Calculated properties

Task: estimate the PET-MAD-S 1.6 (machine-learned potential) result for GaN$_2$Sc in P3m1, #156.
Answer: cell volume 51.50 Å³ and number of formula units Z 1

Task: estimate the GGA-PBEsol result for FeSi$_2$ in P4/mmm, #123.
Answer: cell volume 36.64 Å³, number of atoms in the cell 3 and volume per atom 12.21 Å³

Task: estimate the r²SCAN result for KPtO2 in Cmcm.
Answer: cell volume 308.8 Å³ and number of formula units Z 4

Q: What does PET-OMat-S+D3(BJ) (machine-learned potential) give for Cd$_5$S$_3$SeTe in Imm2, #44?
A: The cell volume is 552.7 Å³ and the number of formula units Z is 2.

Task: estimate the non-SCC DFTB (tight binding) result for O$_2$Si in Pna2$_1$, #33.
Answer: cell volume (Z = 4) 167.2 Å³

Task: estimate the r²SCAN result for H$_3$Hf in P6$_3$/mmc, #194.
Answer: cell volume (Z = 2) 57.76 Å³

Q: What does r²SCAN give for LaTlSe2 in R-3m?
A: The cell volume (hexagonal axes, 12 atoms) is 388.8 Å³ and the volume per atom is 32.40 Å³.

Q: What does rigid-ion Morse (force field) give for O$_4$SiSn in P-42$_1$m, #113?
A: The cell volume (12 atoms) is 120.9 Å³.

Task: estimate the optB88-vdW result for monoclinic MoO$_2$.
Answer: cell volume (12 atoms) 133.7 Å³

Task: estimate the PET-OMAD-S (machine-learned potential) result for Ba$_2$Hg$_3$Sr in P-3m1, #164.
Answer: cell volume 197.7 Å³ and number of atoms in the cell 6

Q: What does r2SCAN+U+rVV10 give for BrCl$_2$Mn in C2/m, #12?
A: The cell volume is 399.5 Å³, the number of formula units Z is 4 and the volume per atom is 24.97 Å³.

Task: estimate the r²SCAN result for NbCr2W2 in Cm.
Answer: cell volume (20 atoms) 291.5 Å³